First-principles data

LDA predicts that Nb5Se2 (niobium selenide) (I4/mmm, #139) (remark: doubtful: it includes the strain energy of another functional's geometry) has a formation enthalpy of -0.45 eV atom⁻¹.

r2SCANh gives mercury(II) sulfate (Pmn21, #31) a formation enthalpy of -1.15 eV atom⁻¹. Experimentally, it has a formation enthalpy of -704.17 kJ/mol (298 K).

r2SCAN gives Cd4MgSeTe4 (I-4m2, #119) a formation enthalpy of -0.70 eV atom⁻¹.

r2SCAN predicts that Hf2TiN (hafnium titanium nitride) (P63/mmc, #194) has a formation enthalpy of -0.94 eV atom⁻¹.

r2SCAN+U gives Li3Ni4SbO8 (C2/m, #12) a formation enthalpy of -1.65 eV atom⁻¹.

PBEsol gives Co2AgCuAl6 (P3m1) a formation enthalpy of -0.30 eV atom⁻¹.

r2SCAN gives the La-Ag-Ga compound LaAg8Ga4 (I4/mmm, #139) a formation enthalpy of -0.17 eV atom⁻¹.

PBEsol predicts that OsAg2CuO4 (osmium silver copper oxide) (P2/m, #10) has a formation enthalpy of -0.52 eV atom⁻¹.

r2SCAN predicts that the La-Pt-Cu-In compound LaPtCuIn2 (P4/nmm, #129) has a formation enthalpy of -0.65 eV atom⁻¹.

r2SCAN+U+rVV10 predicts that CrMoF7 (chromium molybdenum fluoride) (C2221, #20) has a formation enthalpy of -2.82 eV atom⁻¹.

r2SCAN predicts that MoMnGe (molybdenum manganese germanide) (Pnma, #62) has a formation enthalpy of -0.13 eV atom⁻¹.

r2SCAN predicts that NiPtPb3 (P-3m1) (no spin) has a formation enthalpy of -0.07 eV atom⁻¹.

r2SCAN gives K2Tl2MnO6 (potassium thallium manganese oxide) (C2/m, #12) a formation enthalpy of -1.39 eV atom⁻¹.

RPBE gives osmium ditelluride (Pa-3, #205) a formation enthalpy of 0.01 eV atom⁻¹.

HSE06 predicts that SrNiBr6 (strontium nickel bromide) (R-3, #148) has a formation enthalpy of -0.98 eV atom⁻¹.

HSEsol predicts that Ba6BiB3S12 (P21/c, #14) has a formation enthalpy of -1.58 eV atom⁻¹.

r2SCAN gives the Cu-Al compound CuAl (Cm, #8) a formation enthalpy of -0.14 eV atom⁻¹. Experiment gives CuAl (C2/m) a formation enthalpy of -9.8 kcal/mol (298 K).

r2SCAN+U+rVV10 gives FeNb2O7 (P-1) a formation enthalpy of -2.46 eV atom⁻¹.

PBEsol gives CsRb3OBr2 (Immm) a formation enthalpy of -1.49 eV atom⁻¹.

r2SCAN predicts that Fr2RuF6 (P-3m1) has a formation enthalpy of -2.58 eV atom⁻¹.

r2SCAN+U predicts that La3MnGa5O14 (lanthanum manganese gallium oxide) (P321, #150) has a formation enthalpy of -2.72 eV atom⁻¹.

r2SCAN+rVV10 gives Mg2IBr3 (P-3m1) a formation enthalpy of -1.58 eV atom⁻¹.

r2SCAN+rVV10 predicts that FrK3H4 (francium potassium hydride) (I4/mmm, #139) has a formation enthalpy of -0.25 eV atom⁻¹.

r2SCAN+rVV10 predicts that Rb4Hf3S14 (rubidium hafnium sulfide) (C2/c, #15) has a formation enthalpy of -1.29 eV atom⁻¹.